tetragonal Ba2LuSi2O6F3 (P4/mmm); r2SCAN+U, at the ground state's structure; estimated energy of the trivalent cerium 5d state below the bottom of the conduction band 0.06 eV
ZrxHf1−xO2 (x = 0.25) (P2_1/c), random substitutional alloy; r²SCAN; mixing energy 0.4 meV/atom; regular-solution interaction parameter 0.007 eV per shared site; crystal density 9.00 g/cm³; V/V_Vegard − 1 0.0 %
tetragonal Cs2ReBr5Cl (I4mm); r2SCAN+rVV10; V/N 32.9 Å³ per atom
hexagonal K3Nb8O21 (P6_3/mcm); r²SCAN; ε″ (interband, 0.5 eV) 1.5; ε″ (interband, 0.75 eV) 0.56; ε″ (interband, 1 eV) 1.2; ε″ (interband, 1.25 eV) 0.58; ε″ (interband, 1.5 eV) 0.45; ε″ (interband, 2 eV) 0.39
tetragonal YbHfRh2 (P4/mmm); r²SCAN; C_abs/V of a small sphere in water (400–700 nm) 21 μm²/μm³; C_abs/V of a small sphere in water (700–1350 nm) 6.2 μm²/μm³
orthorhombic Mg5MoRh6 (Immm); r²SCAN; single-crystal elastic constant C11 252 GPa; single-crystal elastic constant C12 101 GPa; single-crystal elastic constant C13 81.3 GPa; single-crystal elastic constant C22 216 GPa; single-crystal elastic constant C23 103 GPa; single-crystal elastic constant C33 252 GPa
LaVO4 (P4/nbm); r²SCAN; per-axis u_rms of O at T = 0 K 5.9 pm; per-axis u_rms of O at room temperature 9.0 pm; per-axis u_rms of V at T = 0 K 3.9 pm; per-axis u_rms of V at room temperature 7.1 pm; per-axis u_rms of La at T = 0 K 3.3 pm; per-axis u_rms of La at room temperature 7.0 pm
tetragonal AuAlSi2As4 (I-4), temperature: 600, bands: hse06, carriers: electrons, doping: 19; perturbation theory (r2SCAN); high-frequency dielectric constant used as input to AMSET 14.2
C15H21N2P (P-1); r2SCAN+rVV10; P-site Vzz -1.28 ×10²¹ V/m²; (Vxx − Vyy)/Vzz at the P site 0.57
Cu2CdSnTe2S2 (Fmm2), Mg on Cu's site, in the growth that favours it most; r2SCAN+rVV10 with HSE06 band edges; defect formation energy E^f for a mid-gap Fermi level 0.88 eV
rhombohedral RbInAl2Br8 (R-3); r2SCAN+rVV10; n-type DOS effective mass 0.51 m₀; effective density of states in the conduction band at room temperature 9.1e+18 cm⁻³; CB1–CB2 separation 0.64 eV; mh 3.9 m₀; valence band DOS mass 10 m₀; 300 K effective density of valence-band states NV 8e+20 cm⁻³
triclinic FeSn(BO3)2 (P-1); r2SCAN+U; rms atomic displacement of iron per Cartesian direction at 298 K 0.071 angstrom; rms atomic displacement of tin per Cartesian direction at 298 K 0.059 angstrom; rms atomic displacement of boron per Cartesian direction at 298 K 0.069 angstrom; rms atomic displacement of oxygen per Cartesian direction at 298 K 0.076 angstrom